DFT results

1. Ge5S2Se3 (#12): DFT-PBE unit-cell volume 430.5 Å³, number of formula units Z 2
2. ZrSe2 (zirconium(IV) selenide) (#137): MACE-MPA-0 (machine-learned potential) unit-cell volume (6 atoms) 146.0 Å³
3. Zr3Rh2PdAl3 (#189): OFR2 unit-cell volume 153.5 Å³, number of atoms in the cell 9
4. Ag2UO4 (I4/mmm): DFT-PBEsol unit-cell volume 210.1 Å³, number of formula units Z 2
5. Ca2Ga2O5 (Fmmm): DFT-HSE06 unit-cell volume (Z = 8) 880.5 Å³
6. ZrS2 (P42/nmc): DFT-PBEsol unit-cell volume (Z = 2) 120.1 Å³
7. wolframite-type scandium orthotantalate: DFT-r2SCAN unit-cell volume (Z = 2) 139.7 Å³
8. TmAu2 (#139): DFT-PBE unit-cell volume (6 atoms) 123.2 Å³, volume per atom 20.54 Å³
9. Mg2YAs2 (#164): DFT (LDA) unit-cell volume (Z = 1) 105.7 Å³
10. CsBaNpO4 (I4mm): DFT-r2SCAN unit-cell volume 274.7 Å³, number of atoms in the cell 14
11. K4PbI6 (Pbam): DFT-PBEsol unit-cell volume (22 atoms) 889.0 Å³, volume per atom 40.41 Å³
12. LiAlBr4 (Cmmm): PBE+D3(BJ) unit-cell volume (Z = 2) 294.4 Å³, volume per atom 24.53 Å³